According to r²SCAN, V13Fe3 in Amm2, #38 has an energy above hull of 23 meV/atom, a cohesive energy of 4.71 eV/atom, a states at Fermi level of 0.88 per eV per atom, an unenhanced Sommerfeld coefficient of 33.0 mJ/(mol K²) and a density of 6.77 g/cm³.
At the r²SCAN level, Cu2Au4ZnIn in R-3m, #166 shows an energy above hull of 33 meV/atom, a cohesive energy of 3.30 eV/atom, a states at Fermi level of 0.27 per eV per atom, an unenhanced Sommerfeld coefficient of 5.04 mJ/(mol K²), a density of 14.2 g/cm³ and a formation energy with spin-orbit coupling of -0.132 eV/atom.
According to PBEsol+DMFT, TiNiSb in F-43m, #216 has an electronic heat capacity coefficient γ of 8.523 mJ/(mol K²).
At the r²SCAN level, Zr2Ru6B in Fm-3m, #225 shows an energy above hull of 66 meV/atom, a cohesive energy of 6.54 eV/atom, a states at Fermi level of 0.98 per eV per atom, an unenhanced Sommerfeld coefficient of 20.70 mJ/(mol K²) and a density of 10.28 g/cm³.
At the PBEsol+DMFT level, cobalt distannide (CoSn2) in I4/mcm, #140 (+1% strain applied along the [100] axis) shows an electronic heat capacity coefficient γ of 4.692 mJ/(mol K²).
At the r²SCAN level, Zr4SiSb7 in Pm, #6 shows an energy above hull of 13 meV/atom, a cohesive energy of 4.40 eV/atom, a states at Fermi level of 0.25 per eV per atom, an unenhanced Sommerfeld coefficient of 7.0 mJ/(mol K²), a density of 7.40 g/cm³ and a formation energy with spin-orbit coupling of -0.628 eV/atom.
At the r²SCAN level, Ca(PF6)F in P-1 shows an isochoric heat capacity (50 K) of 32.4 J/(mol K), an isochoric heat capacity (100 K) of 72.0 J/(mol K), an isochoric heat capacity (200 K) of 129.6 J/(mol K), an isochoric heat capacity (298 K) of 164.7 J/(mol K), an isochoric heat capacity (600 K) of 204.3 J/(mol K) and an isochoric heat capacity (1000 K) of 216.9 J/(mol K).
At the r2SCAN+rVV10 level, Ba4AlBi8 in Pmm2, #25 shows an energy above hull of 61 meV/atom, a cohesive energy of 3.23 eV/atom, a states at Fermi level of 0.45 per eV per atom, an unenhanced Sommerfeld coefficient of 13.9 mJ/(mol K²), a density of 8.09 g/cm³ and a formation energy with spin-orbit coupling of -0.705 eV/atom.
According to r²SCAN, Ti2CuZn3 in Pmm2, #25 has an energy above hull of 55 meV/atom, a cohesive energy of 3.14 eV/atom, a states at Fermi level of 0.43 per eV per atom, an unenhanced Sommerfeld coefficient of 6.12 mJ/(mol K²) and a density of 6.76 g/cm³.
According to PBEsol+DMFT, RuCo2Ag in P3m1, #156 (at a pressure of 6 GPa) has an electronic heat capacity coefficient γ of 59.88 mJ/(mol K²).
At the r²SCAN level, PdCuAl2 in P4/mmm shows an energy above hull of 17 meV/atom, a cohesive energy of 4.37 eV/atom, a states at Fermi level of 0.20 per eV per atom, an unenhanced Sommerfeld coefficient of 1.84 mJ/(mol K²) and a density of 6.86 g/cm³.
According to r²SCAN, Ti2CrGa in P4/mmm, #123 has an energy above hull of 66 meV/atom, a cohesive energy of 4.20 eV/atom, a states at Fermi level of 0.39 per eV per atom, an unenhanced Sommerfeld coefficient of 3.68 mJ/(mol K²) and a density of 6.09 g/cm³.
According to r²SCAN, Fe2NiPt8 in C2/m, #12 has an energy above hull of 54 meV/atom, a cohesive energy of 5.61 eV/atom, a states at Fermi level of 0.71 per eV per atom, an unenhanced Sommerfeld coefficient of 18.4 mJ/(mol K²), a density of 18.01 g/cm³ and a formation energy with spin-orbit coupling of -0.191 eV/atom.
At the r²SCAN level, La7Pt5Ag in Cmcm, #63 shows an energy above hull of 32 meV/atom, a cohesive energy of 5.54 eV/atom, a states at Fermi level of 0.66 per eV per atom, an unenhanced Sommerfeld coefficient of 20.3 mJ/(mol K²), a density of 8.97 g/cm³ and a formation energy with spin-orbit coupling of -0.977 eV/atom.
At the r²SCAN level, SrRh2Sb2 in I4/mmm shows an energy above hull of 43 meV/atom, a cohesive energy of 4.29 eV/atom, a states at Fermi level of 0.64 per eV per atom, an unenhanced Sommerfeld coefficient of 7.50 mJ/(mol K²), a density of 7.80 g/cm³ and a formation energy with spin-orbit coupling of -0.737 eV/atom.
At the r²SCAN level, Hf4PdGa in I422, #97 shows an energy above hull of 54 meV/atom, a cohesive energy of 5.83 eV/atom, a states at Fermi level of 0.84 per eV per atom, an unenhanced Sommerfeld coefficient of 11.88 mJ/(mol K²), a density of 12.61 g/cm³ and a formation energy with spin-orbit coupling of -0.438 eV/atom.
At the r²SCAN level, Mn3Rh4Zn in Pmmm, #47 shows an energy above hull of 3 meV/atom, a cohesive energy of 4.55 eV/atom, a states at Fermi level of 0.76 per eV per atom, an unenhanced Sommerfeld coefficient of 14.40 mJ/(mol K²) and a density of 9.70 g/cm³.
According to PBEsol+DMFT, ScPtNiZn in I-4m2, #119 has an electronic heat capacity coefficient γ of 3.776 mJ/(mol K²).
According to r2SCAN, harmonic, at constant volume, Th3TlC2 in P63/mmc has a harmonic heat capacity at 298 K by r2SCAN of 138.0 J/(mol K).
According to r2SCAN, harmonic, at constant volume, Li13W15N28 in P-3, #147 has a harmonic heat capacity at 298 K by r2SCAN of 1008 J/(mol K).
At the r²SCAN level, Gd3CoAl3Si2 in P-62m, #189 shows an energy above hull of 16 meV/atom, a cohesive energy of 4.77 eV/atom, a states at Fermi level of 0.29 per eV per atom, an unenhanced Sommerfeld coefficient of 6.12 mJ/(mol K²) and a density of 6.42 g/cm³.
At the r²SCAN level, La3In2Al in P-3m1, #164 shows an energy above hull of 50 meV/atom, a cohesive energy of 3.91 eV/atom, a states at Fermi level of 0.35 per eV per atom, an unenhanced Sommerfeld coefficient of 5.04 mJ/(mol K²) and a density of 6.22 g/cm³.
At the r²SCAN level, TaRhB3 in Cmcm, #63 shows an energy above hull of 19 meV/atom, a cohesive energy of 7.00 eV/atom, a states at Fermi level of 0.20 per eV per atom, an unenhanced Sommerfeld coefficient of 2.40 mJ/(mol K²), a density of 11.22 g/cm³ and a formation energy with spin-orbit coupling of -0.599 eV/atom.
At the r²SCAN level, La3Ru2Ga7 in Cmmm, #65 shows an energy above hull of 98 meV/atom, a cohesive energy of 4.27 eV/atom, a states at Fermi level of 0.51 per eV per atom, an unenhanced Sommerfeld coefficient of 14.4 mJ/(mol K²) and a density of 7.06 g/cm³.